DFT results

* ZrIrBi (F-43m): r2SCAN+D4 formation energy -0.8 eV atom⁻¹